Bi$_2$Sc$_3$Se in Fddd was studied in r²SCAN, where its formation energy equals -1.13 eV per atom. orthorhombic holmium orthocobaltite was studied in PBE0, where its formation energy equals -2.55 eV per atom. TiO(SO4) in Pnma was studied in r2SCAN+rVV10, where its formation energy equals -2.25 eV per atom. Experimentally, TiO(SO4) (phase not stated) has a formation enthalpy of -1637 kJ/mol, or -2.4238 eV/atom (298 K). indium pyrosilicate in Fd-3m was studied in r²SCAN, where its formation energy equals -2.40 eV per atom.